Calculations on the vanadium molybdenum oxide V$_2$Mo$_2$O$_{11}$ (space group R-3m) with r2SCAN+U yield a magnetic moment of 0.00 μB/formula unit.
Calculations on B2 LuIr (space group Pm-3m) with rev-vdW-DF2 yield a total spin moment of 0.00 μB/formula unit.
With r²SCAN, we obtain for PaOsP (space group P-3m1) a total magnetic moment of 0.00 μB per formula unit.
Calculations on cubic manganese hexafluorozirconate (space group Fm-3m) with AM05 (remark: other calculations of this phase find no net moment) yield a total magnetic moment of 5.00 μB per formula unit.
With r2SCAN+SOC, we obtain for PuNi2Si2 (space group I4/mmm) a total magnetic moment of 0.19 μB per formula unit.
With r²SCAN, we obtain for DyFe4Si2 (space group P42/mnm) (remark: another spin order may be lower) a magnetic moment per formula unit of 12.90 μB.
With r²SCAN, we obtain for LiBaRu2O8 (space group C2/m) a magnetic moment per formula unit of 3.0 μB.
Calculations on the zinc manganese selenide ZnMn$_2$Se$_4$ (space group I-4) with r²SCAN yield a magnetic moment per formula unit of 8.00 μB.
With r²SCAN, we obtain for intermetallic YCoGa (space group Pnma) a magnetic moment of 0.00 μB/formula unit.
With r2SCAN+rVV10, we obtain for Ba$_2$CuGeSi$_2$ (space group Pmm2) a magnetic moment of 0.00 μB per formula unit.
Calculations on PbMnI₄ (space group R3̄m, No. 166) with LDA+U yield a magnetic moment per formula unit of 5.00 μB.
Calculations on the terbium copper gold arsenide TbCuAuAs$_2$ (space group P3m1) with r²SCAN (remark: 4f moments left out) yield a total magnetic moment of 0.00 μB/formula unit.
Calculations on Ba₂CuSbO₆ (space group Fm3̄m, No. 225) with r²SCAN yield a net moment per formula unit of 0.00 μB.
Calculations on Tc4Rh3B4 (space group Fmmm) with r²SCAN yield a net magnetic moment of 0.00 μB/formula unit.
Calculations on the terbium manganese nickel silicide Tb$_4$MnNi$_3$Si$_4$ (space group Pm) with r²SCAN (remark: 4f moments left out) yield a net magnetic moment of 0.00 μB/formula unit.
Calculations on YbTaO3 (space group Pnma) with r²SCAN yield a total magnetic moment per formula unit of 0.00 μB.
Calculations on ErReAg4 (space group F-43m) with r²SCAN (remark: another spin order may be lower) yield a magnetic moment per formula unit of 5.50 μB.
With r²SCAN, we obtain for the scandium zirconium nitride Sc$_2$ZrN$_3$ (space group Immm) a total spin moment of 0.00 μB/formula unit.
With PBEsol+SOC, we obtain for intermetallic Co$_5$Pd (space group P-3m1) a net magnetic moment of 8.72 μB/formula unit.
Calculations on SrTiGeO$_5$ (space group P2$_1$/c) with HSE06 yield a magnetic moment per formula unit of 0.00 μB.
With r2SCAN+rVV10, we obtain for Na$_2$SrPbSnTeSe$_3$ (space group R3m) a total magnetic moment per formula unit of 0.00 μB.
Calculations on lithium iron sulfide (Li$_2$FeS$_2$) (space group P3m1) with PBE yield a net magnetic moment of 0.00 μB per formula unit.
Calculations on the yttrium gallium sulfide Y$_3$GaS$_6$ (space group Cmc2$_1$) with r²SCAN yield a total magnetic moment of 0.00 μB per formula unit.
With PBEsol, we obtain for K2WCuF6 (space group Fm-3m) (remark: another spin order may be lower) a net magnetic moment of 3.0 μB per formula unit.